Computed values

crystal, space group, case, method, remark, result
V6PtAs, Pm-3, -, DFT (r2SCAN), -, Fermi-level DOS projected onto V 3d orbitals (per eV per V atom) 1.25; Fermi-level DOS projected onto Pt 5d orbitals (per eV per Pt atom) 0.40; Fermi-level DOS projected onto As 4s orbitals (per eV per As atom) 0.016; Fermi-level DOS projected onto As 4p orbitals (per eV per As atom) 0.14
KV3O7, C2/m, -, r²SCAN+U, -, mass density 3.54 g/cc; energy above the lowest-energy combination of other phases 5 meV atom⁻¹
Nb2WTe6, C2/m, -, r²SCAN+rVV10, -, stiffness coefficient c11 50.9 GPa; stiffness coefficient c12 14.9 GPa; stiffness coefficient c13 38.0 GPa; stiffness coefficient c22 117 GPa; stiffness coefficient c23 23.9 GPa; stiffness coefficient c33 69.8 GPa
KCa4Fe2TiSbO11, P2_1, -, DFT (r2SCAN), -, E_f -2.58 eV per atom
Ga5AlN6, P31m, -, DFT (PBEsol), -, min. optical phonon freq. at Γ (imag. as negative) 144.3 cm^-1; average lattice thermal conductivity at 300 K 127.5 W m⁻¹ K⁻¹; lattice thermal conductivity κ⊥ (normal to c) at 300 K 127.9 W m⁻¹ K⁻¹; c-axis lattice thermal conductivity at 300 K 126.7 W m⁻¹ K⁻¹; direction-averaged lattice contribution to the thermal conductivity at 300 K with every element isotopically pure 138.1 W m⁻¹ K⁻¹
SrPtSi3, I4mm, -, DFT (r2SCAN), -, min. optical phonon freq. at Γ (imag. as negative) 123.8 cm^-1
Mo2Sn2PtS10, P-3m1, -, rev-vdW-DF2, doubtful: it includes the strain energy of another functional's geometry, E_f -0.53 eV per atom
Cr4GeS8, F-43m, at a temperature of 300 K, DFT (r2SCAN), -, heat-carrier mean free path (median) 130 nm; thermal-conductivity-weighted median phonon group velocity 3.1 km s⁻¹; median lifetime of heat-carrying phonons 38 ps
Cs2AuBr, P4/mmm, -, r²SCAN+rVV10, -, formation energy relative to the convex hull 9 meV atom⁻¹; cohesive energy of the solid 2.89 eV per atom; mass density 5.94 g/cc; DFT+SOC formation energy -1.148 eV per atom
BaPdN, P4_2/mmc, -, DFT (r2SCAN), -, wavelength of the reflectance dip 510 nm; reflectivity at the dip 19 %
Fr3Ca2I2Cl5, I4/mmm, -, hybrid DFT (HSE06), -, calculated electronic band gap 5.30 eV
amorphous Si24Se50Te26, -, -, r²SCAN+rVV10, a learned potential made the glass, ρ 4.00 g/cc
PtIn, C2/m, -, the RPA on formation and cohesion (on r²SCAN's orbitals), -, cohesive energy E_coh from ACFDT-RPA 4.58 eV per atom
TiMoN2, P6_3/mmc, (10-13) surface, DFT (r2SCAN), -, E_surf 1.17 J m-2
WCr3Pt4, C2/m, -, DFT (r2SCAN), -, cell volume per atom 14.9 A^3/atom
Fe3(BO3)F3, P63/m, -, r²SCAN+U, -, EFG Vzz (O) -5.77 ×10²¹ V/m²; asymmetry parameter of the electric field gradient at O 0.92; modulus of the oxygen nuclear quadrupole coupling e²Qq/h 3.57 MHz; highest pure quadrupole resonance frequency of oxygen 0.957 MHz; EFG Vzz (F) -5.34 ×10²¹ V/m²; asymmetry parameter of the electric field gradient at F 0.33